Simulation summary

Task: estimate the vdW-DF3-opt1 result for TiPdSi (Pnma).
Answer: cell volume V (Z = 4) 175.3 Å³ and volume per atom 14.61 Å³